First-principles data

Formula & Space group & Functional & Magnetization M [μB/atom] \\
\hline
IrZn₂ & No. 63 & r2SCAN+rVV10 & 0.00 \\